Computed values

When orthorhombic chromium arsenide is calculated with DFT-LDA (remark: other calculations of this phase find no net moment), the magnetic moment is 2.48 μB per formula unit.
When RbFe$_3$O$_5$ [No. 155] is calculated with r2SCAN meta-GGA, the total spin moment is 0.00 μB per formula unit.
We ran r2SCAN meta-GGA on LiIO4 [P21/c] and found that its magnetic moment is 0.00 μB/formula unit.
We ran r2SCANh on wurtzite-stannite Cu2ZnGeS4 [Pmn21] and found that its total magnetic moment is 0.00 μB/formula unit.
When D022 NbPd3 [I4/mmm] is calculated with DFT (PBEsol), the net moment per formula unit is 0.00 μB.
We ran B3LYP on CeMoO$_4$Cl [No. 7] and found that its total spin moment per formula unit is 1.00 μB.
We ran r2SCAN+rVV10 on FrIF [I4/mmm] and found that its total magnetic moment is 0.00 μB/formula unit.
We ran PBE+D3 on selenium oxybromide [No. 2] and found that its total spin moment per formula unit is 0.00 μB.
When CuCo$_2$Ni$_2$ [No. 12] is calculated with DFT (PBEsol) (remark: another spin order may be lower), the magnetic moment is 4.25 μB/formula unit.
We ran r2SCAN+D4 on PtCOI2 [C2/c] and found that its magnetic moment per formula unit is 0.00 μB.
We ran r2SCAN meta-GGA on Mn$_3$Fe$_5$ [No. 65] and found that its magnetic moment is 15.86 μB/formula unit.
When Li4SiO4 [P-43m] is calculated with r2SCAN meta-GGA, the total spin moment is 0.00 μB/formula unit.
We ran DFT (PBE) on Li$_3$Mg$_2$Si [No. 194] and found that its magnetic moment is 0.00 μB per formula unit.
When BaInSn [No. 156] is calculated with r2SCAN meta-GGA, the magnetic moment per formula unit is 0.00 μB.
When VP6O12 [R-3] is calculated with r2SCAN meta-GGA, the total spin moment is 1.00 μB per formula unit.
When CsScTi$_2$O$_6$ [No. 12] is calculated with r2SCAN+rVV10, the net moment per formula unit is 0.00 μB.
When TiMnTe$_4$ [No. 164] is calculated with rVV10, the total spin moment is 2.79 μB per formula unit.
When Y$_3$CoO$_6$ [No. 148] is calculated with r2SCAN meta-GGA, the total magnetic moment is 0.00 μB/formula unit.
When SrBiFeNbO$_6$ [No. 146] is calculated with optB88-vdW+U (remark: another spin order may be lower), the total magnetic moment is 4.0 μB/formula unit.
We ran r2SCAN+rVV10 on (BF$_3$)(PF$_3$) [No. 14] and found that its net moment per formula unit is 0.00 μB.
When Be3TaN3 [P-6m2] is calculated with r2SCAN meta-GGA, the total spin moment is 0.00 μB per formula unit.
We ran r2SCAN meta-GGA on CaZr$_2$RuIn$_2$ [No. 123] and found that its magnetic moment is 0.00 μB/formula unit.
When Ca$_3$Y$_8$N$_9$H$_2$ [No. 12] is calculated with r2SCAN+rVV10, the net moment is 0.00 μB/formula unit.
We ran r2SCAN meta-GGA on BaPd$_2$Cd$_2$ [No. 139] and found that its net magnetic moment is 0.00 μB per formula unit.
When θ-Ni2Si [P63/mmc] is calculated with DFT (PBEsol), the net magnetic moment per f.u. is 0.00 μB.
We ran DFT (PBE) on ReVS4 [P-3m1] (remark: another spin order may be lower) and found that its total magnetic moment per formula unit is 0.54 μB.
We ran r2SCAN+D4 on Lu$_2$CI$_2$ [No. 166] and found that its magnetic moment is 0.00 μB/formula unit.
We ran r2SCAN+rVV10 on Ag$_2$GeTeS$_2$ [No. 36] and found that its total spin moment is 0.00 μB/formula unit.
When Ni$_2$TeSe$_2$O$_8$ [No. 15] is calculated with PBE+U, the magnetic moment is 0.00 μB/formula unit.
When EuCo9Si2 [I41/amd] is calculated with r2SCAN meta-GGA, the magnetic moment per formula unit is 5.91 μB.
We ran DFT (PBE) on CaY$_3$H$_4$ [No. 166] and found that its magnetic moment is 0.54 μB/formula unit.
When In$_5$Sb [No. 111] is calculated with r2SCAN+rVV10, the magnetic moment is 0.00 μB/formula unit.